{"formula": "PbHg2O4", "sg": "C2/m, No. 12", "xc": "DFT (r2SCAN)", "mean Pb Bader volume [Å³]": 14.5, "mean Hg Bader volume [Å³]": 20.4, "mean O Bader volume [Å³]": 13.6}
{"formula": "K2NaIrF6", "sg": "Fm-3m", "xc": "DFT (r2SCAN)", "average partial charge on potassium by Bader partitioning [e]": 0.91, "average partial charge on sodium by Bader partitioning [e]": 0.90, "average partial charge on iridium by Bader partitioning [e]": 1.70, "average partial charge on fluorine by Bader partitioning [e]": -0.74}
{"formula": "Nb2AuC", "sg": "R3m", "case": "(11-20) surface, 4.7 Å film", "xc": "DFT-PBEsol", "surface energy [J/m^2]": 2.45}
{"formula": "CsTl2MnBr8", "sg": "P2/m, No. 10", "xc": "r²SCAN+U+rVV10", "site-resolved magnetic moment (Mn) [μB]": 3.72}
{"formula": "Zr6FeGa2", "sg": "P-62m", "xc": "DFT (r2SCAN)", "bulk modulus [GPa]": 104}
{"formula": "Fm-3m KCl(100) on I-42d ZnSnSb2(110), fit 3", "xc": "r²SCAN+rVV10 with HSE06 band edges", "valence band offset (KCl relative to ZnSnSb2) [eV]": -3.57, "conduction band offset (KCl relative to ZnSnSb2) [eV]": 2.66}
{"formula": "InAlF6", "sg": "C2/m", "xc": "r²SCAN + SOC", "r²SCAN bandgap including SOC [eV]": 5.89}
{"formula": "YMn2Ge2", "sg": "I4/mmm, No. 139", "xc": "PBEsol+DMFT at 600 K with a fixed double counting", "relative DMFT spectral weight of the magnetic ions at the poorer gap edge (taken as 0 for no gap or a gap set by a wide band) [%]": 0.00}
{"formula": "akimotoite (magnesium metasilicate)", "sg": "R-3, No. 148", "case": "oxygen-site fluorine", "xc": "hybrid DFT (HSE06)", "(+/-) level relative to the valence band maximum [eV]": 6.88, "(+/-) level's depth below the conduction band minimum [eV]": 1.26}
{"formula": "Pb5SnSe6", "sg": "C2/m", "xc": "r²SCAN+rVV10", "dNN(Sn–Se) [Å]": 3.02, "dNN(Pb–Se) [Å]": 3.06}
{"formula": "Tl3ClBr2", "sg": "P-3m1, No. 164", "xc": "HSEsol+SOC", "remark": "without LO-TO splitting", "highest phonon wavenumber at q = 0 (without LO–TO splitting) [cm⁻¹]": 136}
{"formula": "BiFeB2O6", "sg": "R-3, No. 148", "xc": "HISS", "remark": "not the ground state", "me* [m₀]": 1.99}
{"formula": "Hf2Ni2Ir", "sg": "P4/mbm, No. 127", "xc": "DFT (r2SCAN)", "5d-projected local density of states at the Fermi level per eV per hafnium atom": 1.03, "3d-projected local density of states at the Fermi level per eV per nickel atom": 0.51, "5d-projected local density of states at the Fermi level per eV per iridium atom": 0.45}
{"formula": "amorphous B61H31N8 at 1.175 g/cm³", "xc": "r²SCAN+rVV10", "remark": "a learned potential made the glass", "isochoric specific heat capacity from harmonic phonons at 500 K [J/(g K)]": 1.99, "isochoric specific heat capacity from harmonic phonons at 600 K [J/(g K)]": 2.20}
{"formula": "Cs3K2AuSb2", "sg": "R-3m, No. 166", "xc": "hybrid DFT (HSE06)", "calculated energy gap [eV]": 1.80}
{"formula": "HgB4O7", "sg": "Pmn21", "case": "at 300 K", "xc": "DFT (r2SCAN)", "median phonon MFP for thermal transport [nm]": 7.1, "median group velocity of heat-carrying phonons [km s⁻¹]": 2.8, "median lifetime of heat-carrying phonons [ps]": 2.3}
{"formula": "Ba3CaBi6Se13", "sg": "P21/m", "xc": "r²SCAN+rVV10", "heat of formation [eV atom⁻¹]": -1.16}
{"formula": "Cu2ZrSe3", "sg": "C2/m, No. 12", "xc": "PET-OMat-S (machine-learned potential)", "frequency of the lowest Γ-point optical mode (negative values denote imaginary frequencies) [cm⁻¹]": 32.68, "κl,avg (300 K) [W m⁻¹ K⁻¹]": 0.878, "κl,avg (300 K, no isotope scattering) [W m⁻¹ K⁻¹]": 0.880}
{"formula": "Ge5Te4Se", "sg": "I4/mmm, No. 139", "xc": "HSE06 + SOC", "intrinsic Seebeck coefficient at 600 K [uV/K]": 180, "intrinsic Seebeck coefficient at 900 K [uV/K]": 122}
{"formula": "LiLaGe2", "sg": "Pnma", "xc": "DFT (r2SCAN)", "stiffness matrix element C11 [GPa]": 69.8, "stiffness matrix element C12 [GPa]": 40.1, "stiffness matrix element C13 [GPa]": 30.9, "stiffness matrix element C22 [GPa]": 141, "stiffness matrix element C23 [GPa]": 33.7, "stiffness matrix element C33 [GPa]": 129}
{"formula": "lanthanum indium oxide", "sg": "P63cm, No. 185", "case": "at 300 K", "xc": "DFT (r2SCAN)", "50% thermal conductivity accumulation frequency at 100 nm grain size [cm⁻¹]": 70, "90% thermal conductivity accumulation frequency at 100 nm grain size [cm⁻¹]": 144}
{"formula": "TaVCrC2", "sg": "R3m, No. 160", "case": "(11-20) face, 8.9 Å film", "xc": "hybrid DFT (HSE06)", "remark": "doubtful: it includes the strain energy of another functional's geometry", "surface energy [J/m^2]": 2.52}
{"formula": "Mg2C3", "sg": "Pnnm", "case": "C vacancy, site 4g at 0.21 0.88 0", "xc": "hybrid DFT (HSE06)", "(2+/+) level relative to the valence band maximum [eV]": 0.84, "(2+/+) level's depth below the conduction band minimum [eV]": 1.58, "(+/0) level relative to the valence band maximum [eV]": 1.05, "(+/0) level's depth below the conduction band minimum [eV]": 1.37}
{"formula": "MgIr2O6", "sg": "Cmmm, No. 65", "xc": "DFT (r2SCAN)", "mean atomic volume [Å3/atom]": 10.7}